DFT results

| formula | space group | method | result |
|---|---|---|---|
| SrCI | C2/m, no. 12 | r2SCAN+rVV10 | mean Bader charge (Sr) 1.56 e; mean Bader charge (C) -0.80 e; mean Bader charge (I) -0.76 e |
| Sc2Ni3Pd3 | Pmmm, no. 47 | r2SCAN meta-GGA | mean Bader charge (Sc) 1.59 e; mean Bader charge (Ni) -0.32 e; mean Bader charge (Pd) -0.74 e |
| MgCN2 | Pnma | r2SCAN meta-GGA | mean Bader charge (Mg) 1.75 e; mean Bader charge (C) 1.78 e; mean Bader charge (N) -1.76 e |
| Sr2MgZn4Ge3 | P-4m2, no. 115 | r2SCAN meta-GGA | mean Bader charge (Sr) 1.36 e; mean Bader charge (Mg) 1.43 e; mean Bader charge (Zn) -0.29 e; mean Bader charge (Ge) -1.00 e |
| MnTi3V2(PO4)6 | R3 | r2SCAN+U | mean Bader charge (Mn) 1.63 e; mean Bader charge (Ti) 2.47 e; mean Bader charge (V) 1.66 e; mean Bader charge (P) 3.90 e; mean Bader charge (O) -1.49 e |
| Cs3RbMg2Br8 | P-3m1 | r2SCAN+rVV10 | mean Bader charge (Cs) 0.88 e; mean Bader charge (Rb) 0.82 e; mean Bader charge (Mg) 1.69 e; mean Bader charge (Br) -0.85 e |
| Ti8CN7 | Fm-3m | r2SCAN meta-GGA | mean Bader charge (Ti) 1.84 e; mean Bader charge (C) -1.98 e; mean Bader charge (N) -1.82 e |
| ordered Cs0.75K0.25S | Immm, no. 71 | r2SCAN+rVV10 | mean Bader charge (Cs) 0.78 e; mean Bader charge (K) 0.80 e; mean Bader charge (S) -0.79 e |
| LiW6CCl18 | P1, no. 1 | r2SCAN+U | mean Bader charge (Li) 0.93 e; mean Bader charge (W) 1.81 e; mean Bader charge (C) -1.60 e; mean Bader charge (Cl) -0.57 e |
| YMnSi2 | P21/m, no. 11 | r2SCAN meta-GGA | mean Bader charge (Y) 1.63 e; mean Bader charge (Mn) 0.17 e; mean Bader charge (Si) -0.90 e |
| LaAmO4 | R-3m, no. 166 | r2SCAN meta-GGA | mean Bader charge (La) 2.17 e; mean Bader charge (Am) 2.46 e; mean Bader charge (O) -1.16 e |
| PtCu15Au4 | P4/mmm, no. 123 | r2SCAN meta-GGA | mean Bader charge (Pt) -0.70 e; mean Bader charge (Cu) 0.20 e; mean Bader charge (Au) -0.58 e |
| La2Ni3RhGa4 | P-4m2, no. 115 | r2SCAN meta-GGA | mean Bader charge (La) 1.53 e; mean Bader charge (Ni) -0.63 e; mean Bader charge (Rh) -0.88 e; mean Bader charge (Ga) -0.07 e |
| CaCu2P2 | P4/nmm, no. 129 | r2SCAN meta-GGA | mean Bader charge (Ca) 1.43 e; mean Bader charge (Cu) 0.13 e; mean Bader charge (P) -0.85 e |
| CePdSn | Pnma | r2SCAN meta-GGA | mean Bader charge (Ce) 1.47 e; mean Bader charge (Pd) -1.08 e; mean Bader charge (Sn) -0.39 e |
| ScPd2Al | P4/mmm, no. 123 | r2SCAN meta-GGA | mean Bader charge (Sc) 1.60 e; mean Bader charge (Pd) -1.61 e; mean Bader charge (Al) 1.61 e |
| PbAc2Br2 | R-3m, no. 166 | r2SCAN+rVV10 | mean Bader charge (Pb) -2.04 e; mean Bader charge (Ac) 1.83 e; mean Bader charge (Br) -0.81 e |
| MnMoS4 | Cmm2, no. 35 | r2SCAN+rVV10 | mean Bader charge (Mn) 1.08 e; mean Bader charge (Mo) 1.40 e; mean Bader charge (S) -0.62 e |
| C10H17Cl3CuN4O | P-1, no. 2 | r2SCAN+rVV10 | mean Bader charge (N) -0.84 e; mean Bader charge (H) 0.21 e; mean Bader charge (Cu) 1.03 e; mean Bader charge (C) 0.20 e; mean Bader charge (O) -1.23 e; mean Bader charge (Cl) -0.65 e |
| ScCu3Si2 | Immm, no. 71 | r2SCAN meta-GGA | mean Bader charge (Sc) 1.56 e; mean Bader charge (Cu) -0.27 e; mean Bader charge (Si) -0.38 e |
| Rb2KTl3F6 | C2/m | r2SCAN meta-GGA | mean Bader charge (Rb) 0.88 e; mean Bader charge (K) 0.88 e; mean Bader charge (Tl) 0.82 e; mean Bader charge (F) -0.85 e |
| NaPb2MoF8 | P2/m, no. 10 | r2SCAN+U | mean Bader charge (Na) 0.92 e; mean Bader charge (Pb) 1.63 e; mean Bader charge (Mo) 2.18 e; mean Bader charge (F) -0.79 e |
| LaCu6Ga6 | Immm, no. 71 | r2SCAN meta-GGA | mean Bader charge (La) 1.37 e; mean Bader charge (Cu) -0.22 e; mean Bader charge (Ga) -0.01 e |
| Y4CuAg2Al | R-3m | r2SCAN meta-GGA | mean Bader charge (Y) 1.53 e; mean Bader charge (Cu) -1.64 e; mean Bader charge (Ag) -1.57 e; mean Bader charge (Al) -1.35 e |
| Li2ScNpS4 | P2/m, no. 10 | r2SCAN meta-GGA | mean Bader charge (Li) 0.91 e; mean Bader charge (Sc) 1.87 e; mean Bader charge (Np) 1.85 e; mean Bader charge (S) -1.39 e |
| Li2SrGeO2S2 | C2 | r2SCAN meta-GGA | mean Bader charge (Li) 0.89 e; mean Bader charge (Sr) 1.62 e; mean Bader charge (Ge) 1.92 e; mean Bader charge (O) -1.44 e; mean Bader charge (S) -1.22 e |
| Rb3CmO4 | P2/c, no. 13 | r2SCAN meta-GGA | mean Bader charge (Rb) 0.83 e; mean Bader charge (Cm) 2.28 e; mean Bader charge (O) -1.19 e |
| Ba3NiSn4 | Pmmn, no. 59 | r2SCAN meta-GGA | mean Bader charge (Ba) 1.17 e; mean Bader charge (Ni) -0.64 e; mean Bader charge (Sn) -0.72 e |
| YRhAu2 | I-4m2, no. 119 | r2SCAN meta-GGA | mean Bader charge (Y) 1.77 e; mean Bader charge (Rh) -0.48 e; mean Bader charge (Au) -0.64 e |
| Zr2CP | P63/mmc, no. 194 | r2SCAN meta-GGA | mean Bader charge (Zr) 1.86 e; mean Bader charge (C) -2.13 e; mean Bader charge (P) -1.58 e |
| Ba2CeZnSe5 | Cmc21, no. 36 | r2SCAN+rVV10 | mean Bader charge (Ba) 1.45 e; mean Bader charge (Ce) 1.84 e; mean Bader charge (Zn) 0.75 e; mean Bader charge (Se) -1.10 e |
| Zr2ZnIn | P4/mmm, no. 123 | r2SCAN meta-GGA | mean Bader charge (Zr) 0.95 e; mean Bader charge (Zn) -1.06 e; mean Bader charge (In) -0.85 e |